Computed values

| Crystal | Space group | Method | Magnetic moment [μB per formula unit] |
|---|---|---|---|
| Ti2MnCo | P4/mmm, no. 123 | r²SCAN | 0.00 |
| Ca2Mg3CdNiS7 | P1, no. 1 | r²SCAN | 0.00 |